tetragonal USi$_2$ by DFT (r2SCAN) -> states at Fermi level with spin-orbit coupling 0.72 per eV per atom
HfPdIn$_2$ in #123 by DFT (r2SCAN) -> states at Fermi level with spin-orbit coupling 0.33 per eV per atom
Ti10PtSb5 in I422 by DFT (r2SCAN) -> states at Fermi level with spin-orbit coupling 0.63 per eV per atom
Ni3Pa(BO3)4 in C2 by r²SCAN+U -> states at Fermi level with spin-orbit coupling 0.10 per eV per atom
Zr$_2$IrZn$_6$ in #164 by DFT (r2SCAN) -> states at Fermi level with spin-orbit coupling 0.38 per eV per atom, cohesive energy with spin-orbit coupling 3.28 eV/atom
ScWB$_3$ in #63 by DFT (r2SCAN) -> states at Fermi level with spin-orbit coupling 0.16 per eV per atom, cohesive energy with spin-orbit coupling 6.76 eV/atom
La$_3$PuS$_4$ in #12 by DFT (r2SCAN) -> states at Fermi level with spin-orbit coupling 0.58 per eV per atom
TiIrZn in Cmcm by DFT (r2SCAN) -> states at Fermi level with spin-orbit coupling 0.40 per eV per atom, cohesive energy with spin-orbit coupling 4.86 eV/atom
Ag$_2$AuSnS$_4$ in #121 by DFT (r2SCAN) -> states at Fermi level with spin-orbit coupling 0.70 per eV per atom
Ni$_3$Pt$_{12}$Cu in #123 by DFT (r2SCAN) -> states at Fermi level with spin-orbit coupling 1.13 per eV per atom, cohesive energy with spin-orbit coupling 5.05 eV/atom
La2Pt4Ga3Al in P-4m2 by DFT (r2SCAN) -> states at Fermi level with spin-orbit coupling 0.72 per eV per atom
Ti6IrGa3 in P21/m by DFT (r2SCAN) -> states at Fermi level with spin-orbit coupling 0.53 per eV per atom